DFT results

formula, symmetry, case, method, remark, result
"Mo₃Ga(110)/NbP(001) junction, coincidence cell 2", -, -, r²SCAN+rVV10, -, minimum interfacial distance 2.46 Å
ScNi₄P₂, P4₂/mnm, -, r2SCAN, -, magnetic moment per atom 0.00 μB per atom
NbSi, Cmcm, "(001) face, outermost layer NbSi, subsurface NbSi", r2SCAN, -, Δz of surface Nb (positive away from the slab center) -0.28 Å; Δz of surface Si (positive away from the slab center) 0.18 Å
LiCeBr₅, C2/c, -, r2SCAN, -, non-SOC r2SCAN band gap 1.26 eV
YCu₃Ga₂, P6/mmm, "Al replacing Ga, 1 out of 12", EV93, -, "near-Fermi-level density of states (DOS, window half-width ≈ 0.4 eV) 0.468 states/eV per atom"
La₂AuAl₆Si₄, R3̄m, -, r2SCAN, "metallic, and in good metals electrons carry most of the heat", "bulk modulus divided by modulus of rigidity 1.73; longitudinal speed of sound 5.76 km/s; transverse elastic wave velocity vt 3.29 km/s; average speed of sound 3.66 km/s; Debye temperature TD 395 K; κL,min 0.90 W/m-K"
Sr3Cu2Sc2O5S2, I4/mmm, -, r2SCAN, -, electron Fröhlich parameter αe 2.36; binding energy of the electron polaron 88 meV; electron polaron effective mass 0.65 m_0; average LO phonon energy 36 meV
PdF4, Fdd2, -, r2SCAN, signs depend on the cell's orientation, second-order non-linear optical coefficient d31 -24.5 pm/V; second-order non-linear optical coefficient d32 -18.3 pm/V; second-order non-linear optical coefficient d33 0.88 pm/V
spinel Y₂ZnSe₄, -, Zn-on-Se antisite defect, DD-RSH-CAM, -, trap level Et − Ev (+/2+) 1.37 eV; trap depth Ec − Et (+/2+) 0.06 eV; trap level Et − Ev (0/+) 1.42 eV; trap depth Ec − Et (0/+) 0.01 eV
Ni₂BiAs, Pbcm, -, r2SCAN, -, nickel 3d density of states at the Fermi energy per eV per nickel atom 0.63; bismuth 6s density of states at the Fermi energy per eV per bismuth atom 0.064; bismuth 6p density of states at the Fermi energy per eV per bismuth atom 0.37; arsenic 4s density of states at the Fermi energy per eV per arsenic atom 0.070; arsenic 4p density of states at the Fermi energy per eV per arsenic atom 0.43
Pd₂AgSn, Fm3̄m, -, r2SCAN, -, palladium 4d density of states at the Fermi energy per eV per palladium atom 0.26; silver 4d density of states at the Fermi energy per eV per silver atom 0.063; tin 5s density of states at the Fermi energy per eV per tin atom 0.085; tin 5p density of states at the Fermi energy per eV per tin atom 0.52
Hg(OH)F, P2₁2₁2₁, -, r2SCAN, -, ΔE_hull 0.0 meV atom⁻¹; cohesive energy per atom 2.77 eV atom⁻¹; mass density 7.69 g cm⁻³; ΔHf (incl. SOC) -1.129 eV atom⁻¹
FeRhSe₂, P4̄m2, -, r²SCAN+rVV10, -, average Bader volume of Fe 11.2 Å3; average Bader volume of Rh 17.8 Å3; average Bader volume of Se 25.5 Å3
Tl₂CdSnTe₄, I4̄2m, -, HSE06, -, calculated bandgap 0.78 eV
FePtNi, C2, "(001) face, 10.6-Å-thick slab", PBEsol, -, "near-Fermi-level density of states (DOS, window half-width ≈ 0.2 eV) 0.976 states/eV per atom; spin polarization near EF -49.26 %; highest spin magnetic moment among all atomic sites 3.026 μB"
ScGeTe4, Cmc21, -, r²SCAN+D4, -, sliding energy barrier 6.03 meV/Å²; energy barrier for interlayer sliding at the more resistant gap if two exist 6.03 meV/Å²
MnAgZn₄, P4/mmm, -, r2SCAN, "metallic, and in good metals electrons carry most of the heat", "bulk modulus divided by modulus of rigidity 2.63; longitudinal speed of sound 4.34 km/s; transverse elastic wave velocity vt 2.18 km/s; average speed of sound 2.44 km/s; Debye temperature TD 297 K; κL,min 0.81 W/m-K"
La2IrCl, R-3m, -, r²SCAN+rVV10, -, lanthanum 5d density of states at the Fermi energy per eV per lanthanum atom 0.43; lanthanum 4f density of states at the Fermi energy per eV per lanthanum atom 0.047; iridium 5d density of states at the Fermi energy per eV per iridium atom 0.048; chlorine 3p density of states at the Fermi energy per eV per chlorine atom 0.016
CuPd2PtO6, Cmmm, -, r2SCAN, -, mean Cu spin magnetic moment including the spin polarization it induces 0.89 μB
CoGaSn, F4̄3m, -, LDA, -, bulk elastic modulus 133 GPa
PbGd₂I₂, P3̄m1, -, r²SCAN+rVV10 shifted to the HSE06 gap, -, "refractive index at 589 nm (E ⊥ c) 1.64; n (E ∥ c, λ = 589 nm) 3.12"
Li3Mn2PaSe6, C2/m, -, r2SCAN, -, electron density-of-states effective mass 21 m_0; 300 K effective density of conduction-band states NC 2.3e+21 cm^-3; gap to the next-higher conduction band in the same spin channel 0.08 eV; hole effective mass mp* 0.96 m_0; mdh* 1.6 m_0; effective valence band density of states (300 K) 4.9e+19 cm^-3
YPt₂Al₂, P4/nmm, -, r2SCAN, -, yttrium 4d density of states at the Fermi energy per eV per yttrium atom 0.96; platinum 5d density of states at the Fermi energy per eV per platinum atom 0.25; aluminum 3p density of states at the Fermi energy per eV per aluminum atom 0.58
TaNiPd, Cmcm, -, r2SCAN, -, shear modulus μ 67.6 GPa; Young modulus 184 GPa; Poisson's ratio 0.36; mass density 13.6 g cm⁻³; bulk modulus −V(∂P/∂V) 221 GPa; elastic anisotropy (universal index) 1.6
Sr₃Fe₂OsO₉, P3̄m1, -, r²SCAN+U, -, total DOS at the Fermi energy calculated with SOC 0.26 per eV per atom
Ga2Al3P4As, Imm2, -, r²SCAN+D4, -, lowest optical phonon frequency at Γ (imaginary shown as negative) 81.08 cm-1; mean clamped-ion dielectric constant 8.258; isotropically averaged refractive index n(λ → ∞) 2.874
amorphous Sc₂O₃, -, "Zr replacing Sc, averaged over sites", r2SCAN, the same calculation in HSE06 failed its lab check; a learned potential made the glass, trap level Et − Ev (0/+) 3.89 eV; trap level Et − Ev (-/0) 4.08 eV
2H-CuAlO₂, P6₃/mmc, strained +2.25% in shear between [11̄00] and [0001], r2SCAN, -, energy relative to the unstrained structure 0.654 meV atom⁻¹; τ 0.928 GPa
BaCaPb, Pnma, "In replacing Pb, 1 out of 8", vdW-DF2, doubtful: it includes the strain energy of another functional's geometry, ΔE_sub 0.89 eV
Fr3AuPo, P63/m, -, r²SCAN+rVV10, -, real part of the dielectric constant at a wavelength of 633 nm 4.9; imaginary part of the dielectric function at 633 nm 0.65
ZrVS3Se, Pm, -1.5% uniaxial strain along [010], HISS, "doubtful: the run may have ended in a false, metastable or unconverged electronic or spin state", calculated bandgap 0.00 eV
"amorphous Hf–Al–O–N (31.6 at.% Hf, 7.9 at.% Al, 31.5 at.% O and 29 at.% N)", -, -, r²SCAN+rVV10, a learned potential made the glass, ρ 9.01 g cm⁻³